DFT results

Calculations on SiGe (Pmma) with Tersoff (force field) yield a unit cell volume (4 atoms) of 85.10 Å³. Calculations on orthorhombic Ta3Rh5 (Amm2, #38) with PBEsol yield a unit cell volume (16 atoms) of 238.2 Å³ and a volume per atom of 14.89 Å³. With r2SCAN, we obtain for Nb2VRu5 (Pbam) a cell volume (Z = 2) of 233.6 Å³. With PBE, we obtain for half-Heusler MgAuSn (F-43m) a cell volume V of 275.7 Å³, a number of atoms in the cell of 12 and a volume per atom of 22.98 Å³. Calculations on monoclinic SbP4O12 (P21, #4) with r2SCAN yield a unit cell volume of 446.4 Å³ and a number of atoms in the cell of 34. Calculations on hexagonal CaLu2Cu3Si3 (P-6m2, #187) with r2SCAN yield a unit cell volume (Z = 1) of 164.0 Å³. Calculations on tetragonal Mg2SSe (P-4m2, #115) with PBE yield a unit cell volume of 101.9 Å³ and a number of formula units Z of 1. Calculations on hexagonal K2In (P6/mmm, #191) with PET-OMAD-S (machine-learned potential) yield a conventional cell volume of 114.9 Å³ and a number of formula units Z of 1. Calculations on tetragonal CdSnO2 (P4mm, #99) with vdW-DF2 yield a cell volume of 82.80 Å³, a number of formula units Z of 1 and a volume per atom of 20.70 Å³. With PBEsol, we obtain for tetragonal CdFe2SiP (I4mm, #107) a cell volume of 133.4 Å³ and a number of formula units Z of 2. With r2SCAN, we obtain for rhombohedral SrRh12Si6 (R-3m, #166) a unit cell volume (hexagonal axes) of 866.4 Å³ and a number of atoms in the cell of 57. Calculations on TaSiCSn (P3m1) with MACE-MPA-0 (machine-learned potential) yield a volume of the conventional unit cell (8 atoms) of 128.2 Å³. With PET-MAD-S 1.6 (machine-learned potential), we obtain for orthorhombic MgTaPd2 (Cmmm, #65) a unit-cell volume (16 atoms) of 255.1 Å³. Calculations on CaCP2 (R-3m) with SevenNet-l3i5 (machine-learned potential) (remark: doubtful: it relaxed to a cell whose proportions differ from the given one's by over 8%) yield a cell volume (hexagonal axes, Z = 3) of 322.8 Å³ and a volume per atom of 26.90 Å³. Calculations on monoclinic CdZn2Te3 (Cm, #8) with r2SCAN yield a cell volume of 367.6 Å³, a number of formula units Z of 2 and a volume per atom of 30.64 Å³. With PBE, we obtain for hexagonal YMgGa (P-62m, #189) a cell volume V (9 atoms) of 204.4 Å³ and a volume per atom of 22.71 Å³. With PET-MAD-S 1.6 (machine-learned potential), we obtain for HfNb3N4 (R-3m) a cell volume V (hexagonal axes) of 264.3 Å³ and a number of atoms in the cell of 24. With r2SCAN, we obtain for hexagonal Ti10Ga3As3 (P-62m, #189) a unit cell volume (Z = 1) of 255.8 Å³. With PBEsol, we obtain for monoclinic Ba4PtP (P2/m, #10) a unit cell volume of 273.2 Å³ and a number of formula units Z of 1. With r²SCAN+U, we obtain for rhombohedral HgNi3O2(TeO3)2 (R-3m, #166) a volume of the conventional unit cell (hexagonal axes) of 560.7 Å³ and a number of formula units Z of 3. With r2SCAN, we obtain for tetragonal Sc4MgPd5 (P4/mmm, #123) a unit cell volume (10 atoms) of 174.7 Å³ and a volume per atom of 17.47 Å³. With r²SCAN+SOC, we obtain for hexagonal CaSb (P63/mmc, #194) a unit cell volume of 130.4 Å³ and a number of atoms in the cell of 4. With MACE-MPA-0 (machine-learned potential), we obtain for Nb8AsP7 (Cmm2) a unit cell volume (32 atoms) of 504.9 Å³. With PET-MAD-S 1.6+D3(BJ) (machine-learned potential), we obtain for monoclinic Ba3Sr3Au4Zn4As8 (C2/m, #12) a unit cell volume of 1086 Å³ and a number of formula units Z of 2. Calculations on orthorhombic V3Cr2 (Fmmm, #69) with r2SCAN yield a cell volume (Z = 4) of 247.4 Å³. Calculations on Rb2CuVS4 (Fddd) with HSE06+D3 yield a unit cell volume (Z = 8) of 1585 Å³. With PBEsol, we obtain for rutile cobalt(II) fluoride a unit-cell volume of 68.55 Å³, a number of formula units Z of 2 and a volume per atom of 11.42 Å³. With r²SCAN+rVV10, we obtain for triclinic C16H16N4OS (P-1, #2) a cell volume V of 741.8 Å³, a number of formula units Z of 2 and a volume per atom of 9.760 Å³. With r2SCAN, we obtain for monoclinic Sr4RhTi3O12 (C2/m, #12) a unit cell volume of 477.2 Å³, a number of formula units Z of 2 and a volume per atom of 11.93 Å³. With MS2, we obtain for cubic ZrPd2In (Fm-3m, #225) a cell volume V (Z = 4) of 281.2 Å³. Calculations on monoclinic Sc2Rh9Zn9 (C2/m, #12) with r2SCAN yield a unit-cell volume (40 atoms) of 556.8 Å³. With PET-OMat-S+D3(BJ) (machine-learned potential), we obtain for tetragonal potassium tetrachloroplatinate (P4/mmm, #123) a unit cell volume of 200.4 Å³ and a number of atoms in the cell of 7.